1. Mg4HgO5 (R-3m), temperature: 300: Boltzmann equation in r2SCAN isotropic average of the lattice thermal conductivity tensor at 300 K (Boltzmann transport, r2SCAN meta-GGA) 14.95 W/m-K, lattice thermal conductivity along the least conductive direction at 300 K (r2SCAN) 6.98 W/m-K, r2SCAN anisotropy ratio (max/min) of the lattice thermal conductivity κ_L at 300 K 2.7, r2SCAN average phonon linewidth-to-frequency ratio at 300 K 1.1 %, wave-like tunneling fraction of the lattice thermal conductivity at 300 K from the Boltzmann transport equation with r2SCAN 4 %